Calculated properties

compound	space group	system	method	remark	result
Y4CuZn3	P4/mmm, No. 123	-	DFT (r2SCAN)	-	real part of the dielectric function at 633 nm 1.0; imaginary part of the dielectric function at 633 nm 15
Ag2AuSn4	C2/m	-	DFT (r2SCAN)	-	formation enthalpy 0.0 eV/atom
β-gallium oxide	C2/m, No. 12	O-site C paired with a Ga self-interstitial	DFT (r2SCAN)	C_O–Ga_i(+7) may not be converged; C_O–Ga_i(+6) may not be converged	charge-state transition level (+7/+6) referenced to the VBM 0.58 eV
MnC6O2N10H8	Aea2, No. 41	-	r2SCAN+rVV10	-	formation enthalpy -0.2 eV/atom